Simulation summary

We ran DFT-r2SCAN on CoIrP (space group F-43m) and found that its cell volume V is 153.1 Å³ and its number of atoms in the cell is 12.